First-principles data

r2SCAN+U+rVV10 run on monoclinic CrB2F8 [#12] finished: antiferromagnetic ordering temperature = 0.71 K, mean-field critical temperature = 1.8 K, θCW = -1.7 K, magnon bandwidth = 0.24 meV, maximum magnon velocity = 0.16 km/s, minimum magnon velocity v_min = 0.02 km/s